When Ba6Ni5O15 (barium nickel oxide) (space group R32, #155) is calculated with r²SCAN, the ΔHf is -2.02 eV/atom.
We ran r2SCAN+rVV10 on KMgPaTe3 (potassium magnesium protactinium telluride) (space group P21/m, #11) and found that its atomization energy per atom is 3.92 eV/atom and its crystal density is 5.35 g/cc.
We ran r2SCAN with HSE06 band edges on Tm on AlAs(001) (remark: this method failed a lab check: a barrier's change between two contacts on one III–V crystal; this method failed a lab check: a barrier's change between two nitrides or other such compounds on Si or Ge; 4f levels left out) and found that its n-type Schottky barrier height is 0.43 eV and its p-type Schottky barrier height is 1.57 eV.
When CoGaCrO4 (cobalt gallium chromium oxide) (space group P4122, #91) is calculated with r2SCAN+U, the splitting between the top valence band and the next same-spin band is 0.00 eV.
We ran r2SCAN+rVV10 on 1L GeS on an AuIn2(111) electrode and found that its unrelaxed W_sep is 0.563 J m⁻², its vertical distance between the monolayer and the surface is 2.63 angstrom, its WF of the contact is 4.22 eV and its vacuum level change (sheet-covered minus bare surface) is -0.0715 eV.
We ran r2SCAN+rVV10 on Ba2InTeSe5 (space group Cmc21, #36) and found that its number of 5p electrons per barium atom in filled states is 6.0, its Ba 5p-band center vs. EF (occupied states) is -13.32 eV, its number of 5s electrons per indium atom in filled states is 1.1, its In 5s-band center vs. EF (occupied states) is -6.61 eV, its number of 5p electrons per indium atom in filled states is 1.6 and its number of 5s electrons per tellurium atom in filled states is 1.9.
We ran r²SCAN on the Hf-Ti-In compound HfTi3In4 (space group Pmma, #51) and found that its Hf 5d partial density of states at the Fermi level per eV per Hf atom is 0.86, its Ti 3d partial density of states at the Fermi level per eV per Ti atom is 1.02, its In 5s partial density of states at the Fermi level per eV per In atom is 0.015 and its In 5p partial density of states at the Fermi level per eV per In atom is 0.15.
When conduction electrons in Ba2ZnS3 (barium zinc sulfide) (space group Pnma, #62) is calculated with r2SCAN+SOC, the Seebeck coefficient α for a doping density of 1e+18/cm³ at 900 K is -592 μV/K, the Seebeck coefficient α for a doping density of 1e+19/cm³ at 900 K is -394 μV/K, the Seebeck coefficient α for a doping density of 1e+20/cm³ at 900 K is -206 μV/K and the Seebeck coefficient α for a doping density of 1e+21/cm³ at 900 K is -73 μV/K.